Formula; Symmetry; Method; Result
tetragonal Zr4NiGa; P4/mcc; MS-B86bl; conventional cell volume (12 atoms) 232.4 Å³
tetragonal Mg2SnSe4; I4/mmm; r2SCAN+rVV10; "conventional cell volume 325.1 Å³; number of formula units Z 2"